Calculations on SrSiO₃ (strontium metasilicate) (space group I4̄) with r2SCAN meta-GGA yield a total spin moment per formula unit of 0.00 μB.
With r2SCAN+D4, we obtain for wurtzite mercury selenide a total spin moment per formula unit of 0.00 μB.